Simulation summary

compound  space group  theory  remark  result
hexagonal GaP  P-6m2  DFT-PBE  -  cell volume V (2 atoms) 35.60 Å³
tetragonal Cd<sub>5</sub>SSe<sub>2</sub>Te<sub>2</sub>  I4mm  LDA+SOC  -  unit cell volume 460.2 Å³; number of atoms in the cell 20
monoclinic LiRhF<sub>4</sub>  P2<sub>1</sub>/c  r2SCAN+rVV10  -  volume of the unit cell 128.4 Å³; number of atoms in the cell 12
Co3NiFe8  Pm-3m  DFT-PBEsol  -  cell volume (Z = 1) 156.2 Å³
monoclinic Na<sub>2</sub>TlInBr<sub>4</sub>  P2/m  MACE-MPA-0 (machine-learned potential)  -  unit cell volume (Z = 1) 265.4 Å³; volume per atom 33.18 Å³
orthorhombic Sr<sub>2</sub>Nb<sub>2</sub>O<sub>7</sub>  Cmc2<sub>1</sub>  r2SCANh  -  cell volume V (Z = 4) 606.8 Å³; volume per atom 13.79 Å³
monoclinic In<sub>2</sub>Se<sub>3</sub>  Cc  r2SCAN+rVV10  -  cell volume V (20 atoms) 581.0 Å³; volume per atom 29.05 Å³
rhombohedral Ni<sub>2</sub>Ag<sub>3</sub>  R-3m  SevenNet-l3i5 (machine-learned potential)  -  unit cell volume (hexagonal axes, 15 atoms) 229.8 Å³
6H-SiC  P63mc  PBE+D3(BJ)  -  unit-cell volume 123.9 Å³; number of atoms in the cell 12; volume per atom 10.33 Å³
monoclinic SrMoWS<sub>6</sub>  C2/m  DFT-r2SCAN  -  conventional cell volume 855.9 Å³; number of atoms in the cell 36
cubic Fe<sub>4</sub>P<sub>6</sub>ON<sub>12</sub>  I-43m  DFT-r2SCAN  -  volume of the conventional unit cell (Z = 2) 522.6 Å³
monoclinic Y<sub>4</sub>AsP<sub>2</sub>Se  P2/m  BEEF-vdW  -  cell volume V (Z = 1) 189.1 Å³; volume per atom 23.64 Å³
Pt2Si  I4/mmm  SevenNet-l3i5 (machine-learned potential)  doubtful  unit-cell volume (Z = 2) 94.65 Å³
monoclinic Al<sub>3</sub>In<sub>2</sub>As<sub>2</sub>Sb<sub>3</sub>  Cm  DFT-r2SCAN  -  volume of the conventional unit cell 578.8 Å³; number of formula units Z 2; volume per atom 28.94 Å³
tetragonal Mg<sub>6</sub>AuZn  I4/mmm  BLYP  -  cell volume V 340.3 Å³; number of formula units Z 2
Zr2Se3  C2/m  DFT-r2SCAN  -  volume of the unit cell 465.0 Å³; number of atoms in the cell 20; volume per atom 23.25 Å³